First-principles data

cubic LiPt7 (Fm-3m)
functional: the RPA on formation and cohesion (on r2SCAN's orbitals)
atomisation energy per atom within the random phase approximation (RPA): 5.30 eV per atom
compound formation energy from RPA total energies: -0.24 eV per atom

orthorhombic SeO3 (Ama2)
functional: the RPA on formation and cohesion (on r2SCAN's orbitals)
atomisation energy per atom within the random phase approximation (RPA): 2.84 eV per atom

cubic HfMnFe4 (F-43m)
functional: the RPA on formation and cohesion (on r2SCAN's orbitals)
atomisation energy per atom within the random phase approximation (RPA): 4.44 eV per atom

hexagonal YZrB4 (P6/mmm)
functional: the RPA on formation and cohesion (on r2SCAN's orbitals)
atomisation energy per atom within the random phase approximation (RPA): 6.29 eV per atom

cubic Ta2MoTc (Fm-3m)
functional: the RPA on formation and cohesion (on r2SCAN's orbitals)
atomisation energy per atom within the random phase approximation (RPA): 7.71 eV per atom
compound formation energy from RPA total energies: -0.356 eV per atom

tetragonal Sr2AlO4 (I4/mmm)
functional: the RPA on formation and cohesion (on r2SCAN's orbitals)
atomisation energy per atom within the random phase approximation (RPA): 5.24 eV per atom
compound formation energy from RPA total energies: -2.943 eV per atom

tetragonal Sr2Nb5O9 (P4/mmm)
functional: the RPA on formation and cohesion (on r2SCAN's orbitals)
atomisation energy per atom within the random phase approximation (RPA): 6.47 eV per atom
compound formation energy from RPA total energies: -2.72 eV per atom